Simulation summary

According to DFT (r2SCAN), Rh2IrPt9 (space group P4/mmm) has a formation energy from the elements of 0.02 eV atom⁻¹.
According to DFT (r2SCAN), kasolite (PbUSiO$_{6}$·H$_{2}$O) has a m*$_{DOS}$ (electrons) of 23 mₑ, a 300 K effective density of conduction-band states N$_{C}$ of 2.7e+21 per cm³, an E$_{CB2}$ − E$_{CB1}$ of 0.00 eV, a m$_{h}$ of 3.5 mₑ, a hole DOS effective mass of 4.8 mₑ and a valence-band effective DOS at 300 K of 2.6e+20 per cm³.
At the SevenNet-l3i5 (machine-learned potential) level, MnRu$_{2}$Co (space group I4/mmm) (remark: not the ground state) shows a bulk modulus of 227 GPa.
According to DFT (r2SCAN), Rb$_{2}$PbO$_{3}$ (space group Pnma) has a calculated band gap of 1.86 eV.
According to DFT (r2SCAN), 27R-SiC (space group R3m) has a calculated band gap of 2.39 eV. Experiment gives SiC (α (hexagonal), P63mc) a band gap of 3.0 eV.
According to DFT (r2SCAN), a (10-10) slab of CeAuGe (space group P6$_{3}$mc) (terminated by half a plane of Ce, with AuGe beneath) has an isotropic surface stress f (tensile positive) of -0.5 N/m.
At the DFT (r2SCAN) level, ZnCrPuO$_{6}$ (space group P-31c) shows an energy above the ground-state hull of 224 meV atom⁻¹, an atomization energy per atom of 4.96 eV atom⁻¹, a mass per unit volume of 7.44 g/cm^3 and a heat of formation with spin-orbit effects included of -2.217 eV atom⁻¹.
At the DFT (r2SCAN) level, LaTaB$_{4}$ (space group P6/mmm) shows an unscreened Drude plasma energy of 4.41 eV, a minimum unscreened ħω_p over polarizations of 3.38 eV, a lowest-energy plasmon of 22.61 eV, a solar energy absorption of an opaque layer of 44 %, a luminous transmittance of a 10 nm thick film of 21 % and a width of the hyperbolic region of 0.00 eV.
According to DFT (r2SCAN), Ba2CaSeO6 (space group Fm-3m) has a wavenumber of the most intense infrared band of 445 1/cm, an integrated IR intensity (strongest peak) of 3151 km/mol, an IR intensity summed over all modes of 7445 km/mol and a highest longitudinal-optic (LO) polar mode frequency of 680 1/cm.
According to DFT (r2SCAN), Hf$_{2}$ON$_{2}$ (space group P2$_{1}$/c) has an electric field gradient (EFG) V$_{zz}$ at oxygen nuclei of -1.75 ×10²¹ V/m², an EFG asymmetry parameter η at the O site of 0.15, an absolute value of the nuclear quadrupole coupling constant of oxygen of 1.08 MHz and a highest-frequency O NQR line of 0.324 MHz.
At the DFT (r2SCAN) level, HfTi$_{2}$Rh$_{5}$ (space group Pbam) shows a CIELAB lightness L* of 80, an a* value of 2, a b* (CIELAB color) of -2 and a C* (CIELAB color) of 2.
At the r2SCAN+rVV10 level, Y$_{3}$Sc$_{7}$ (space group C2/m) shows an average volume per atom of 27.1 Å3/atom.